1. La2Pd3Al5 (Ibam), (110) surface, ending in half a plane of La over PdAl: DFT (r2SCAN) vacuum work function 3.2 eV